Simulation summary

r2SCAN+rVV10 shifted to the HSE06 gap predicts that C20H11NO2 (space group C2/c) has a computed offset of the absorption onset above the band gap of 0.10 eV, an absorption threshold for vertical transitions at α = 10 μm⁻¹ of 2.82 eV, an absorption coefficient at 589 nm from direct transitions of 0.00 per μm and an ideal solar conversion efficiency of a 0.5 micron thick PV cell without phonon-assisted absorption of 6.4 %.
r2SCAN shifted to the HSE06 gap predicts that Ag3 Mg2 O6 Sb1 (space group P3112) has a computed offset of the absorption onset above the band gap of 1.45 eV, an absorption threshold for vertical transitions at α = 10 μm⁻¹ of 4.40 eV, an absorption coefficient at 589 nm from direct transitions of 0.00 per μm and an ideal solar conversion efficiency of a 0.5 micron thick PV cell without phonon-assisted absorption of 1.5 %.
r2SCAN shifted to the HSE06 gap predicts that Cs3IrF7 (space group P4/mbm) has a computed offset of the absorption onset above the band gap of 3.16 eV, an absorption threshold for vertical transitions at α = 10 μm⁻¹ of 5.85 eV, an absorption coefficient at 589 nm from direct transitions of 0.00 per μm and an ideal solar conversion efficiency of a 0.5 micron thick PV cell without phonon-assisted absorption of 0.6 %.
r2SCAN shifted to the HSE06 gap+SOC predicts that BaInAlTe4 (space group P4/nbm) has a computed offset of the absorption onset above the band gap of 0.47 eV, an absorption threshold for vertical transitions at α = 10 μm⁻¹ of 2.52 eV, an absorption coefficient at 589 nm from direct transitions of 1.5 per μm and an ideal solar conversion efficiency of a 0.5 micron thick PV cell without phonon-assisted absorption of 19.2 %.
r2SCAN+U+rVV10 shifted to the HSE06 gap gives Cl6 Fe1 (space group P-1) a computed offset of the absorption onset above the band gap of 0.06 eV and an ideal solar conversion efficiency of a 0.5 micron thick PV cell without phonon-assisted absorption of 31.3 %.
r2SCAN+rVV10 shifted to the HSE06 gap gives Ca3 Gd1 Sb3 (space group Cc) a computed offset of the absorption onset above the band gap of 0.36 eV, an absorption threshold for vertical transitions at α = 10 μm⁻¹ of 1.59 eV, an absorption coefficient at 589 nm from direct transitions of 29 per μm and an ideal solar conversion efficiency of a 0.5 micron thick PV cell without phonon-assisted absorption of 20.7 %.
r2SCAN+rVV10 shifted to the HSE06 gap predicts that Br6 Cu2 Sn1 Tl2 (space group C2/m) has a computed offset of the absorption onset above the band gap of 0.11 eV, an absorption threshold for vertical transitions at α = 10 μm⁻¹ of 3.07 eV, an absorption coefficient at 589 nm from direct transitions of 0.00 per μm and an ideal solar conversion efficiency of a 0.5 micron thick PV cell without phonon-assisted absorption of 10.1 %.
r2SCAN shifted to the HSE06 gap gives Li4BiRhO6 (space group C2) a computed offset of the absorption onset above the band gap of 0.27 eV, an absorption threshold for vertical transitions at α = 10 μm⁻¹ of 2.71 eV, an absorption coefficient at 589 nm from direct transitions of 0.00 per μm and an ideal solar conversion efficiency of a 0.5 micron thick PV cell without phonon-assisted absorption of 10.8 %.
r2SCAN+rVV10 shifted to the HSE06 gap predicts that Cs1 Sb1 Sn1 (space group P63mc) has a computed offset of the absorption onset above the band gap of 0.11 eV, an absorption threshold for vertical transitions at α = 10 μm⁻¹ of 1.85 eV, an absorption coefficient at 589 nm from direct transitions of 24 per μm and an ideal solar conversion efficiency of a 0.5 micron thick PV cell without phonon-assisted absorption of 16.6 %.
r2SCAN+rVV10 shifted to the HSE06 gap gives ordered TlTe0.5S1.5 (space group Pnma) a computed offset of the absorption onset above the band gap of 0.26 eV, an absorption threshold for vertical transitions at α = 10 μm⁻¹ of 2.34 eV, an absorption coefficient at 589 nm from direct transitions of 2.8 per μm and an ideal solar conversion efficiency of a 0.5 micron thick PV cell without phonon-assisted absorption of 19.9 %.
r2SCAN shifted to the HSE06 gap predicts that Cu3 K1 Te2 (space group C2/m) has a computed offset of the absorption onset above the band gap of 0.11 eV, an absorption threshold for vertical transitions at α = 10 μm⁻¹ of 2.64 eV, an absorption coefficient at 589 nm from direct transitions of 4.8 per μm and an ideal solar conversion efficiency of a 0.5 micron thick PV cell without phonon-assisted absorption of 29.1 %.
r2SCAN+rVV10 shifted to the HSE06 gap predicts that Na4 Se4 Sn1 (space group P-421c) has a computed offset of the absorption onset above the band gap of 0.20 eV, an absorption threshold for vertical transitions at α = 10 μm⁻¹ of 3.22 eV, an absorption coefficient at 589 nm from direct transitions of 0.00 per μm and an ideal solar conversion efficiency of a 0.5 micron thick PV cell without phonon-assisted absorption of 9.9 %.